Calculated properties

compound  symmetry  theory  net moment [μB/formula unit]
barium monoferrite  Pc, No. 7  r2SCAN+U  0.00